Calculated properties

DFT (r2SCAN) gives Sc8As3P3S (R-3m) a wavelength of the dip in reflectivity of 420 nm and a dip reflectance of 36 %.